First-principles data

With DD-r2SCANH with spin-orbit coupling, we obtain for BaGa₂Se₄ (space group Cccm, orthorhombic) an excess of the least direct gap over the band gap by DD-r2SCANH of 0.24 eV.
Calculations on Na₂Lu₄Si₈PN₁₇ (space group Cm, monoclinic) with DD-r2SCANH with spin-orbit coupling yield an excess of the least direct gap over the band gap by DD-r2SCANH of 0.73 eV.
Calculations on ScInS₃ (space group Cmc2₁, orthorhombic) with DD-r2SCANH with spin-orbit coupling yield an excess of the least direct gap over the band gap by DD-r2SCANH of 0.11 eV.
Calculations on ZnAlON (space group Pmc21) with DD-r2SCANH with spin-orbit coupling yield an excess of the least direct gap over the band gap by DD-r2SCANH of 0.44 eV.
Calculations on PtC₈S₄F₁₂ (space group P2₁/c, monoclinic) with DD-r2SCANH with spin-orbit coupling yield an excess of the least direct gap over the band gap by DD-r2SCANH of 0.00 eV.
With DD-r2SCANH with spin-orbit coupling, we obtain for SrZrO3 (space group Cmcm) an excess of the least direct gap over the band gap by DD-r2SCANH of 0.01 eV.